Simulation summary

| Compound | Space group | Functional | Remark | Result |
|---|---|---|---|---|
| RuNi3MgLi3O8 | P2, no. 3 | hybrid DFT (HSE06) | - | largest atomic magnetic moment 1.69 μ_B; saturation magnetization 0.00 T; energy of the lowest non-ferromagnetic order relative to the ferromagnetic state -31 meV per magnetic atom |
| ruthenium silicide Ru3Si | Fm-3m, no. 225 | DFT (r2SCAN) | - | largest atomic magnetic moment 1.68 μ_B; saturation magnetization 0.67 T; magnitude of the spin polarisation of the Fermi-level density of states 30 %; energy of the lowest non-ferromagnetic order relative to the ferromagnetic state 80 meV per magnetic atom |
| nickel ruthenium chloride NiRuCl6 | C2, no. 5 | r2SCAN+U+rVV10 | - | largest atomic magnetic moment 1.64 μ_B; saturation magnetization 0.00 T; magnitude of the spin polarisation of the Fermi-level density of states 100 %; energy of the lowest non-ferromagnetic order relative to the ferromagnetic state -19 meV per magnetic atom |
| cobalt palladium thallium arsenide CoPd9Tl2As2 | Cmm2, no. 35 | DFT-PBEsol | the magnetic order is undecided | largest atomic magnetic moment 0.54 μ_B; saturation magnetization 0.02 T; magnitude of the spin polarisation of the Fermi-level density of states 48 %; energy of the lowest non-ferromagnetic order relative to the ferromagnetic state 1 meV per magnetic atom |
| ZnCrB2O6 | R-3, no. 148 | r2SCAN+U | - | largest atomic magnetic moment 1.82 μ_B; saturation magnetization 0.26 T; energy of the lowest non-ferromagnetic order relative to the ferromagnetic state 10 meV per magnetic atom |
| Mn-Ni-Al compound MnNi14Al | P4/mmm, no. 123 | DFT (r2SCAN) | - | largest atomic magnetic moment 3.51 μ_B; saturation magnetization 0.83 T; magnitude of the spin polarisation of the Fermi-level density of states 70 %; energy of the lowest non-ferromagnetic order relative to the ferromagnetic state 17 meV per magnetic atom |
| GaCrV3MoO9 | P321 | hybrid DFT (HSE06) | the magnetic order is undecided | largest atomic magnetic moment 2.44 μ_B; saturation magnetization 0.00 T |
| Ti-Ir-Au-Zn compound Ti4Ir2Au2Zn | I4/mmm, no. 139 | DFT (r2SCAN) | - | largest atomic magnetic moment 0.58 μ_B; saturation magnetization 0.00 T; magnitude of the spin polarisation of the Fermi-level density of states 0.00 % |
| FeBaTeO6 | C2, no. 5 | r2SCANh | the magnetic order is undecided | largest atomic magnetic moment 3.25 μ_B; saturation magnetization 0.00 T; energy of the lowest non-ferromagnetic order relative to the ferromagnetic state -1 meV per magnetic atom |
| NiZrF7 | Cc | r2SCAN+U+rVV10 | the magnetic order is undecided | largest atomic magnetic moment 1.85 μ_B; saturation magnetization 0.32 T; energy of the lowest non-ferromagnetic order relative to the ferromagnetic state 1 meV per magnetic atom |
| ZrMnP2S | I4/mmm | r2SCAN+rVV10 | - | largest atomic magnetic moment 3.62 μ_B; saturation magnetization 0.00 T; magnitude of the spin polarisation of the Fermi-level density of states 0.00 %; energy of the lowest non-ferromagnetic order relative to the ferromagnetic state -87 meV per magnetic atom |
| NiCu2SiO5 | C2/c, no. 15 | r2SCAN+U | the magnetic order is undecided | largest atomic magnetic moment 1.56 μ_B; saturation magnetization 0.00 T; magnitude of the spin polarisation of the Fermi-level density of states 98 % |